r²SCAN gives Mn₆Au₂Sn (Cmcm, no. 63) a cell volume V of 582.5 Å³, a number of formula units Z of 4 and a volume per atom of 16.18 Å³.
SevenNet-l3i5 (machine-learned potential) gives SrMgCdAs₂O₈ (R3, no. 146) a unit cell volume (hexagonal axes) of 520.9 Å³, a number of atoms in the cell of 39 and a volume per atom of 13.36 Å³.
HSE gives γ-LiBO₂ a volume of the conventional unit cell of 113.6 Å³ and a number of formula units Z of 4.
HSE gives CoPd₅Si₃ (I-4m2, no. 119) a unit cell volume (Z = 2) of 261.7 Å³.
HSEsol gives Co4RhNi (P-6m2) a volume of the conventional unit cell of 71.12 Å³ and a number of formula units Z of 1.
r²SCAN gives SrIr₂Zn₃ (Cmcm, no. 63) a cell volume (24 atoms) of 445.7 Å³ and a volume per atom of 18.57 Å³.
r²SCAN predicts that Na3LiAg4F8 (C2/m) has a unit cell volume of 407.7 Å³ and a number of formula units Z of 2.
r²SCAN predicts that Sc₂Zr₂Se₃S₃ (Pm, no. 6) has a volume of the conventional unit cell of 231.6 Å³, a number of atoms in the cell of 10 and a volume per atom of 23.16 Å³.